Calculated properties

Compound; Space group; Method; Result
Fe3Al; Fm-3m; DFT-PBEsol; "conventional cell volume 181.5 Å³; number of formula units Z 4"
CsNa2AuS2; Pnnm; r²SCAN+rVV10; "conventional cell volume 354.1 Å³; number of formula units Z 2"
SrSnS3; Pnma; vdW-DF2; "conventional cell volume (Z = 4) 525.0 Å³; volume per atom 26.25 Å³"
SnSi3Ge4; P-43m; GFN1-xTB (tight binding); "conventional cell volume 192.5 Å³; number of formula units Z 1"
Er2CdS4; Fd-3m; r²SCAN+D4; conventional cell volume (Z = 8) 1375 Å³
BaAg2SnSSe3; Cm; r²SCAN-L; conventional cell volume (Z = 2) 441.4 Å³
Pb2CdS2Se; C2; DFT-r2SCAN; "conventional cell volume 609.9 Å³; number of formula units Z 4; volume per atom 25.41 Å³"
Au2GeSe3; Cm; vdW-DF3-opt2; conventional cell volume (24 atoms) 591.8 Å³
Pb4SeS2Te; C2/m; vdW-DF3-opt2; "conventional cell volume (16 atoms) 464.2 Å³; volume per atom 29.01 Å³"
ScRhPd8; Amm2; DFT-PBE; conventional cell volume (Z = 2) 310.6 Å³
L12 TiIr3; Pm-3m; DFT (LDA); conventional cell volume (Z = 1) 55.75 Å³
Na3MnRhO3F2; P3m1; r²SCAN+U; conventional cell volume (Z = 1) 116.7 Å³